BaNiC2O6 (R-3m, rhombohedral) was studied in r2SCAN+U, where its band-gap shift per unit pressure equals 43.8 meV/GPa, its calculated change in band gap per unit volumetric strain equals -3.49 eV, its calculated change in the smallest direct energy gap per unit volumetric strain equals -3.88 eV, its normalized volume derivative of the magnetic moment, (V/M)(dM/dV) equals 0.01 and its bulk modulus equals 79.7 GPa.
C4H16Mn2N2O14P2 (P21/c, monoclinic) was studied in r2SCAN+U+rVV10, where its band-gap shift per unit pressure equals -73.5 meV/GPa, its calculated change in band gap per unit volumetric strain equals 2.53 eV, its calculated change in the smallest direct energy gap per unit volumetric strain equals 2.55 eV, its normalized volume derivative of the magnetic moment, (V/M)(dM/dV) equals 0.01 and its bulk modulus equals 34.4 GPa.
TiSrTeO6 (P-31c, trigonal) was studied in r²SCAN, where its band-gap shift per unit pressure equals 18.7 meV/GPa, its calculated change in band gap per unit volumetric strain equals -1.74 eV, its calculated change in the smallest direct energy gap per unit volumetric strain equals -1.88 eV and its bulk modulus equals 92.8 GPa.
potassium lutetium pyrophosphate (P21/c, monoclinic) was studied in r²SCAN, where its band-gap shift per unit pressure equals 85.5 meV/GPa, its calculated change in band gap per unit volumetric strain equals -3.03 eV and its bulk modulus equals 35.4 GPa.
C5H9CdClN2S3 (P-1) was studied in r2SCAN+rVV10, where its band-gap shift per unit pressure equals 53.0 meV/GPa, its calculated change in band gap per unit volumetric strain equals -0.69 eV, its calculated change in the smallest direct energy gap per unit volumetric strain equals -0.69 eV and its bulk modulus equals 13.0 GPa.
Within r2SCAN+rVV10, Sr2P2Se6 (P21/c, monoclinic) is found to have a band-gap shift per unit pressure of -4.3 meV/GPa, a calculated change in band gap per unit volumetric strain of 0.14 eV, a calculated change in the smallest direct energy gap per unit volumetric strain of 0.14 eV and a bulk modulus of 33.1 GPa.
Within r2SCAN+rVV10, SnInAgSe4 (I-4, tetragonal) is found to have a band-gap shift per unit pressure of -24.4 meV/GPa, a calculated change in band gap per unit volumetric strain of 0.80 eV, a calculated change in the smallest direct energy gap per unit volumetric strain of 0.80 eV and a bulk modulus of 32.9 GPa.
AlMnSr2S5 (P1, triclinic) was studied in r²SCAN, where its band-gap shift per unit pressure equals -32.4 meV/GPa, its calculated change in band gap per unit volumetric strain equals 1.56 eV, its calculated change in the smallest direct energy gap per unit volumetric strain equals 0.98 eV, its normalized volume derivative of the magnetic moment, (V/M)(dM/dV) equals 0.20 and its bulk modulus equals 48.1 GPa.
GaAgTeSe (Cc, monoclinic) was studied in r2SCAN+rVV10, where its band-gap shift per unit pressure equals 59.0 meV/GPa, its calculated change in band gap per unit volumetric strain equals -3.21 eV, its calculated change in the smallest direct energy gap per unit volumetric strain equals -3.21 eV and its bulk modulus equals 54.5 GPa.
Within r2SCAN+U, Fe2MgSbO6 (P1, triclinic) is found to have a band-gap shift per unit pressure of -4.3 meV/GPa, a calculated change in band gap per unit volumetric strain of 0.75 eV, a calculated change in the smallest direct energy gap per unit volumetric strain of -3.58 eV, a normalized volume derivative of the magnetic moment, (V/M)(dM/dV) of 0.11 and a bulk modulus of 173 GPa.
Within r2SCAN+rVV10, MgSr2AsP (Cmc21, orthorhombic) is found to have a band-gap shift per unit pressure of -30.2 meV/GPa, a calculated change in band gap per unit volumetric strain of 1.35 eV and a bulk modulus of 44.8 GPa.
Within r²SCAN, copper bismuthate (P4/ncc, tetragonal) is found to have a band-gap shift per unit pressure of -13.8 meV/GPa, a calculated change in band gap per unit volumetric strain of 0.85 eV, a calculated change in the smallest direct energy gap per unit volumetric strain of 0.82 eV, a normalized volume derivative of the magnetic moment, (V/M)(dM/dV) of 0.00 and a bulk modulus of 61.2 GPa.